formula, symmetry, method, remark, result
La4Ni2InB6, R-3m, DFT (r2SCAN), -, bulk modulus 88 GPa
SrAg2Se2, P-3m1, r2SCAN+rVV10, -, bulk modulus 56 GPa
Ti2ReB2, P4/mbm, DFT (PBEsol), -, density 9.23 g/cm³; energy above competing phases -37 meV/atom; states at Fermi level 0.21 per eV per atom
delafossite KErSe2, -, r2SCAN+rVV10, 4f levels left out, calculated band gap 2.28 eV